We ran DFT (PBE) on tetragonal Ni12P5 and found that its crystal density is 7.55 g/cm³, its decomposition energy ΔE_d (compound minus competing phases) is -14 meV atom⁻¹, its E_coh per atom is 4.87 eV/atom and its electronic density of states at the Fermi level N(E_F) is 0.61 per eV per atom. Experiment gives Ni12P5 (I4/m) a density of 7.64 g/cm³ (X-ray). We ran r2SCAN+rVV10 on Ca3Sn4Se7 (R-3m) and found that its crystal density is 5.07 g/cm³ and its E_coh per atom is 4.02 eV/atom. We ran r2SCAN+rVV10 on PuCl2 (P4_2/mnm) and found that its average volume per atom is 30 Å^3/atom. We ran DFT (PBE) on CuAu-type NbIr and found that its basal-plane ρλ is 5.561 10⁻¹⁶ Ω m² and its ρ_0λ along c is 6.028 10⁻¹⁶ Ω m². We ran PET-OMat-S (machine-learned potential) on HfZrTi2N4 (Cmmm) and found that its average volume per atom is 11 Å^3/atom. We ran SevenNet-0 (machine-learned potential) on AuS (P6_3mc) and found that its average volume per atom is 23 Å^3/atom. We ran DFT (PBEsol) on a (11-20) slab of Mg2LaTaO6 (R-3) (film 5.6 angstroms in thickness) and found that its surface EA is 2.5 eV. We ran DFT (r2SCAN) on LuRh3In2 (P-3m1) and found that its crystal density is 11.60 g/cm³, its E_coh per atom is 5.00 eV/atom and its electronic density of states at the Fermi level N(E_F) is 0.45 per eV per atom.